Computed values

[DFT (r2SCAN)] Ba2ScRhO6 (Fm-3m): bulk modulus B = 158 GPa
[r²SCAN+U] tetragonal MnV2O4 (I4_1/a, tetragonal): bulk modulus B = 175 GPa
[r²SCAN+rVV10] TiGeTe6 (C2/m, monoclinic): bulk modulus B = 25 GPa
[DFT (r2SCAN)] Ba4PtAs (I4/mcm, tetragonal): bulk modulus B = 25 GPa